First-principles data

Compound  Symmetry  System  Method  Result
VSr2N3  C2/c  vanadium self-interstitial  r²SCAN with HSE06 band edges  (5+/4+) level relative to the valence band maximum 1.07 eV; (5+/4+) level's depth below the conduction band minimum 1.47 eV; (4+/3+) level relative to the valence band maximum 1.45 eV; (4+/3+) level's depth below the conduction band minimum 1.08 eV; (3+/2+) level relative to the valence band maximum 1.80 eV; (3+/2+) level's depth below the conduction band minimum 0.74 eV
ullmannite-type IrSbSe  -  N-on-Se substitution (N_Se)  r²SCAN with HSE06 band edges  (3+/1+) level relative to the valence band maximum 0.12 eV; (3+/1+) level's depth below the conduction band minimum 1.78 eV; (1+/0) level relative to the valence band maximum 0.41 eV; (1+/0) level's depth below the conduction band minimum 1.49 eV; (0/1-) level relative to the valence band maximum 0.69 eV; (0/1-) level's depth below the conduction band minimum 1.21 eV